Computed values

crystal & space group & method & minimum over directions of the r2SCAN phonon-limited resistivity ρ at 300 K [μΩ-cm] & resistivity anisotropy ρ$_{max}$/ρ$_{min}$ (r2SCAN) & Ziman resistivity ρ$_{e}$-ph at T = 77 K [μΩ-cm] & temperature coefficient of the phonon-limited resistivity at 300 K in r2SCAN [% per K] & r2SCAN Drude scattering time τ at 300 K [fs] & ħω_p (r²SCAN) [eV] \\
\hline
Ti4C3O & R-3m & r2SCAN meta-GGA & 30.22 & 2.75 & 2.25 & 0.463 & 8.9 & 3.78 \\